First-principles data

| Crystal | Symmetry | Case | Functional | Remark | Result |
|---|---|---|---|---|---|
| Tb(IO3)3 | P2_1/c, No. 14 | - | r2SCAN shifted to the HSE06 gap | - | static index of refraction (electronic only) 2.01; electronic dielectric constant 4.02; refractive index n (λ = 589 nm) 2.06; zero-frequency electronic birefringence Δn(0) 0.100; birefringence value (Δn) at λ = 589 nm 0.111; ν_d 28 |
| La4MnOSe6 | P6_3mc, No. 186 | - | r²SCAN | - | nearest-neighbour La–O distance 2.39 Å; nearest-neighbour Mn–Se distance 2.65 Å; nearest-neighbour La–Se distance 2.98 Å |
| chromium (110)/silica (111) (α-cristobalite structure) | - | - | r2SCAN+rVV10 | this method failed a lab check: a work of adhesion's change between two substrates | equilibrium contact angle 128 ° |
| wurtzite-derived zinc silicon nitride | - | +3% [001]/[100] shear strain | mBJ | - | orientationally averaged effective hole mass (harmonic average) 1.404 mₑ |
| Ti2Nb6Mo | P-1, No. 2 | - | r²SCAN | - | electric field gradient V_zz at Ti 1.04 ×10²¹ V/m²; η_Q(Ti) 0.48; unsigned quadrupole coupling constant (QCC) of Ti 6.21 MHz; highest-frequency Ti NQR line 1.30 MHz; electric field gradient V_zz at Mo 3.17 ×10²¹ V/m²; η_Q(Mo) 0.45 |
| Pt2AgAu | P2/m, No. 10 | -1% biaxial strain parallel to (001) | EAM (force field) | - | lowest optical phonon frequency at Γ (imaginary shown as negative) 52.66 cm-1 |
| TaV2O6 | P1, No. 1 | - | r2SCAN+U | - | electron DOS mass m_de 5.5 mₑ; N_c at 300 K 3.2e+20 cm^-3; separation between the lowest conduction band and the next one of the same spin 0.20 eV; hole effective mass 23 mₑ; m_h* (DOS) 20 mₑ; valence band effective density of states N_v at 300 K 2.2e+21 cm^-3 |
| In2SnTe | I-42d, No. 122 | 600 K | r2SCAN+rVV10 | - | phonon frequency below which 50% of the heat is carried for a grain size of 100 nm 32 cm-1; phonon frequency below which 90% of the heat is carried for a grain size of 100 nm 82 cm-1 |
| CsTlCoCl6 | C2 | - | r2SCAN+U+rVV10 | - | E(VB) − E(VB−1) in the spin channel of the valence-band maximum 0.02 eV |
| ordered ZnS0.5Te0.5 | P-4m2, No. 115 | - | PET-OMat-S (machine-learned potential) | - | lowest optical phonon frequency at Γ (imaginary shown as negative) 62.82 cm-1 |
| Pm-3m ThRh3(110) on Pbca PdS2(001) | - | - | r2SCAN+rVV10 with HSE06 band edges | this method failed a lab check: a barrier's change between two metals on one substrate | n-SBH 0.36 eV; p-SBH 0.54 eV |
| hexagonal tungsten mononitride (10-10)/orthorhombic lanthanum yttrium oxide (100) stack | - | - | r2SCAN+rVV10 with HSE06 band edges | this method failed a lab check: a barrier's change between two metals on one substrate | n-SBH 3.25 eV; p-SBH 3.11 eV |
| La3Rh2PdIn3 | P-62m, No. 189 | - | r²SCAN | - | V/N 23.5 Å³/atom |
| Pr2BiN | P4/nmm, No. 129 | - | r2SCAN + spin-orbit coupling | The undoped crystal's own electrons and holes change the coefficient by 10 μV/K or more up to 10²⁰ per cm³ at 300 K, up to 10²¹ at 600 K and up to 10²¹ at 900 K, and the second set's often at heavier doping and lower temperature too. Those values, of which some even have their sign reversed, hang on the overlap, and on giving electrons and holes the same relaxation time. r2SCAN can close a real gap. In the DFT code and without spin-orbit coupling, HSE06 gives these bands no gap | Seebeck coefficient α at 300 K without doping 7 uV/K; Seebeck coefficient α at 600 K without doping 1 uV/K; Seebeck coefficient α at 900 K without doping -6 uV/K |
| Cs3Ta(O2)4 (cesium tetraperoxotantalate) | I-42m, No. 121 | - | r²SCAN | - | calculated E_g (direct) 4.04 eV; calculated band gap including spin-orbit coupling 3.90 eV |
| La4FeIn | Immm, No. 71 | - | r²SCAN | - | DOS at E_F 0.79 per eV per atom |